Q: What does r²SCAN give for TiV2B6 (space group P6/mmm)?
A: The maximum ρλ over the transport axes is 10.0 ×10⁻¹⁶ Ω m².

Q: What does r²SCAN give for V12CoSi3 (space group Pmmm)?
A: The maximum ρλ over the transport axes is 20.7 ×10⁻¹⁶ Ω m².

Q: What does r²SCAN give for orthorhombic Nb₄AuC₂ (space group No. 63)?
A: The maximum ρλ over the transport axes is 42.2 ×10⁻¹⁶ Ω m².

Q: What does r²SCAN give for CaTiPt (space group P4/nmm)?
A: The maximum ρλ over the transport axes is 52.0 ×10⁻¹⁶ Ω m².

Q: What does r²SCAN give for hexagonal Nb₂Fe₃Rh (space group No. 194)?
A: The maximum ρλ over the transport axes is 23.1 ×10⁻¹⁶ Ω m².

Task: estimate the r²SCAN+rVV10 result for monoclinic K₃Pu₂ZrS₆ (space group No. 12).
Answer: maximum ρλ over the transport axes 391 ×10⁻¹⁶ Ω m² and transport spin polarization 100 %

Q: What does r²SCAN give for tetragonal Sr₂Pd₄SnSb₃ (space group No. 115)?
A: The maximum ρλ over the transport axes is 23.7 ×10⁻¹⁶ Ω m².

Task: estimate the r²SCAN result for VFeRu3 (space group P-1).
Answer: maximum ρλ over the transport axes 21.9 ×10⁻¹⁶ Ω m²

Q: What does r²SCAN give for rhombohedral Sc₄PdCu₂Ag (space group No. 166)?
A: The maximum ρλ over the transport axes is 11.1 ×10⁻¹⁶ Ω m².

Q: What does r²SCAN give for orthorhombic Sc₂MoC₃ (space group No. 55)?
A: The maximum ρλ over the transport axes is 53.9 ×10⁻¹⁶ Ω m².

Q: What does r²SCAN give for monoclinic Hf₃Cu₂Al₄ (space group No. 12)?
A: The maximum ρλ over the transport axes is 23.7 ×10⁻¹⁶ Ω m².

Q: What does r²SCAN give for hexagonal Zr₄Al₃ (space group No. 191)?
A: The maximum ρλ over the transport axes is 21.9 ×10⁻¹⁶ Ω m².